Simulation summary

HSE06 run on CuLi3Ni8 (space group P-3m1, No. 164) (remark: doubtful) finished: energy of mixing from Ni2Cu and Ni2Li in the P-3m1 structure = -62.75 meV/atom